| crystal | symmetry | method | result |
|---|---|---|---|
| TiTaWPt | F-43m | PBEsol | unit cell volume 253.5 Å³; number of formula units Z 4; volume per atom 15.84 Å³ |
| fcc aluminum | - | r2SCAN+D4 | unit cell volume (4 atoms) 62.72 Å³ |
| KI$_{2}$O$_{5}$F | Cm | r2SCAN+rVV10 | volume of the conventional unit cell 332.1 Å³; number of atoms in the cell 18; volume per atom 18.45 Å³ |
| ScTaB$_{2}$ | Pmn2$_{1}$ | PBEsol | unit cell volume (8 atoms) 94.64 Å³ |
| SbS$_{2}$ | C2/m | rev-vdW-DF2 | unit cell volume (12 atoms) 301.4 Å³ |
| NbAl | P4/nmm | LDA | unit-cell volume (4 atoms) 67.11 Å³ |
| NaSc7HfTiN10 | R3m | LDA | unit cell volume (hexagonal axes, Z = 3) 659.4 Å³ |
| SrCa$_{2}$Ti$_{2}$O$_{7}$ | I4/mmm | r2SCAN | unit cell volume (24 atoms) 293.3 Å³ |
| C$_{26}$H$_{24}$Cl$_{2}$FeN$_{8}$O$_{10}$S$_{2}$ | P$\bar{1}$ | r2SCAN+rVV10 | unit-cell volume (Z = 1) 735.1 Å³ |
| YThN$_{2}$ | P4/mmm | r2SCAN | volume of the conventional unit cell 64.44 Å³; number of atoms in the cell 4 |
| lithium trivanadate | P2$_{1}$/m | PBE+D3 | unit cell volume (24 atoms) 269.5 Å³ |
| NaIn3 | I4/mmm | r2SCAN+rVV10 | unit cell volume (Z = 2) 197.7 Å³ |
| K$_{3}$ScPu$_{2}$O$_{9}$ | P$\bar{3}$m1 | r2SCAN | unit cell volume (15 atoms) 216.4 Å³ |
| ZnMnSe$_{2}$ | R3m | r2SCAN | volume of the conventional unit cell (hexagonal axes, 12 atoms) 286.3 Å³; volume per atom 23.86 Å³ |
| GaAlPAs | Pmm2 | PBEsol | volume of the conventional unit cell 86.08 Å³; number of formula units Z 1 |
| KOsO3 | Pm-3m | r2SCAN | cell volume 58.95 Å³; number of formula units Z 1; volume per atom 11.79 Å³ |